Calculated properties

Ba4ZnHgAsP3 [P1]; PBEsol; mean separation ⟨d⟩ between zinc and its 4 closest neighbors 2.627 Å